We ran AM05 on cubic Sr3GeO5 (space group P-43m, No. 215) and found that its unit-cell volume (9 atoms) is 149.3 Å³. When Be3Mn4Si3O12S (space group P-43n) is calculated with r2SCANh, the cell volume is 563.0 Å³, the number of atoms in the cell is 46 and the volume per atom is 12.24 Å³. When orthorhombic CrSe2 (space group Cmcm, No. 63) is calculated with rVV10, the cell volume V is 240.3 Å³ and the number of formula units Z is 4. We ran BLYP on orthorhombic Ba5(BO3)3F (space group Pnma, No. 62) and found that its cell volume (72 atoms) is 1256 Å³ and its volume per atom is 17.44 Å³. We ran DFT (PBEsol) on hexagonal TaNiCu (space group P-6m2, No. 187) and found that its cell volume is 38.94 Å³ and its number of formula units Z is 1. When CdZnSe2 (space group Pmc21) is calculated with DFT (PBEsol), the volume of the unit cell is 200.3 Å³ and the number of formula units Z is 2. When orthorhombic Ru3Ni3P4 (space group Pmm2, No. 25) is calculated with DFT (PBE), the conventional cell volume is 130.5 Å³ and the number of atoms in the cell is 10. When triclinic Re2SSe2Te (space group P-1, No. 2) is calculated with rVV10, the volume of the unit cell is 267.8 Å³ and the number of formula units Z is 2.